Calculated properties

Crystal  Space group  Functional  Remark  Result
RaCuCmS₃  Cmcm  r2SCAN+rVV10  -  cell volume 582.5 Å³; number of atoms in the cell 24; volume per atom 24.27 Å³
Nb₂CrRu  Fm-3m  rSCAN  -  unit cell volume 245.6 Å³; number of formula units Z 4
alpha-scandium  -  RPBE  -  cell volume V 51.38 Å³; number of atoms in the cell 2; volume per atom 25.69 Å³
VCr₂P₃  P6₃/mmc  DFT (r2SCAN)  -  cell volume 171.0 Å³; number of formula units Z 2
Ta₂CrCu  P4/mmm  HISS  -  cell volume 59.23 Å³; number of atoms in the cell 4; volume per atom 14.81 Å³
NaIn(TeO3)2  Pbca  HSEsol  -  conventional cell volume 1169 Å³; number of formula units Z 8; volume per atom 14.61 Å³
Li₃Sc₃Ag₃Al₂Ga  Imm2  DFT-PBEsol  -  cell volume (Z = 2) 392.4 Å³
Li₃TlSe  I4/mmm  DFT-PBE  -  unit cell volume (Z = 4) 403.0 Å³
PbPdTeO₆  P-31c  DFT (r2SCAN)  -  volume of the unit cell 255.4 Å³; number of atoms in the cell 18; volume per atom 14.19 Å³
Al₄PSb₃  P3m1  hybrid DFT (HSE06)  -  cell volume V 215.8 Å³; number of formula units Z 1
BiMnO₃ (bismuth manganese trioxide)  P4mm  MACE-MPA-0 (machine-learned potential)  -  cell volume V (5 atoms) 63.94 Å³
InTi₂RuO₅  P2₁/c  r2SCAN+U  -  unit-cell volume 860.4 Å³; number of formula units Z 8
In₂BiSe  R-3m  rMS-RPBEl  -  unit cell volume (hexagonal axes, 12 atoms) 336.6 Å³
Hf₃ZrO₈  Cc  DFT-PBEsol  -  cell volume V (48 atoms) 467.4 Å³; volume per atom 9.737 Å³
K₂ZnO₂  Ibam  hybrid DFT (HSE06)  -  volume of the unit cell (20 atoms) 338.8 Å³; volume per atom 16.94 Å³
Ga7AlSb2PAs5  Pm  PET-MAD-S 1.6 (machine-learned potential)  -  cell volume 382.9 Å³; number of atoms in the cell 16
Co4Ni  Immm  EAM (force field)  -  unit cell volume (Z = 2) 116.5 Å³; volume per atom 11.65 Å³
Mg₇Li  P-6m2  MEAM (force field)  -  unit-cell volume 182.2 Å³; number of atoms in the cell 8
rock-salt SnS  Fm-3m  DFT (r2SCAN)  -  conventional cell volume (8 atoms) 195.1 Å³
Ta₂Ni  P4/nmm  EAM (force field)  -  volume of the conventional unit cell 93.60 Å³; number of formula units Z 2
La₃O₄Br  P4/mmm  DFT-PBEsol  -  unit cell volume 155.1 Å³; number of atoms in the cell 8
Bi2CuCoO6  P-1  r2SCAN+U+rVV10  -  volume of the unit cell 248.2 Å³; number of atoms in the cell 20; volume per atom 12.41 Å³
Zr₂PdSb₃  P-4m2  SCAN  -  volume of the conventional unit cell 132.8 Å³; number of formula units Z 1
Bi4SSeTe4  Cm  r2SCAN+D3(BJ)  -  unit cell volume 645.0 Å³; number of atoms in the cell 20
AgBI₄  P-42c  DFT (r2SCAN)  -  unit-cell volume (12 atoms) 459.7 Å³; volume per atom 38.31 Å³
HfVO₄  P4/mmm  PET-OMat-S (machine-learned potential)  -  unit-cell volume (6 atoms) 60.62 Å³; volume per atom 10.10 Å³
Al₂TeSe  Cm  PET-OMat-S+D3(BJ) (machine-learned potential)  -  cell volume 663.4 Å³; number of atoms in the cell 24; volume per atom 27.64 Å³
BaSrTi2O6  Cm  rigid-ion Morse (force field)  doubtful  unit cell volume 249.0 Å³; number of atoms in the cell 20; volume per atom 12.45 Å³
LaRhCd₃  P2₁/m  DFT (r2SCAN)  -  conventional cell volume 226.2 Å³; number of atoms in the cell 10
La₄MgRu₉Rh₆As₄₈  R-3  DFT (r2SCAN)  -  volume of the unit cell (hexagonal axes) 3794 Å³; number of atoms in the cell 204
MoV₃O₈  P2/m  PET-OMat-S (machine-learned potential)  doubtful: it relaxed to a cell whose proportions differ from the given one's by over 8%  cell volume V (12 atoms) 128.5 Å³; volume per atom 10.71 Å³
Li₂GeTeO₆  R3  DFT (r2SCAN)  -  volume of the unit cell (hexagonal axes) 280.8 Å³; number of formula units Z 3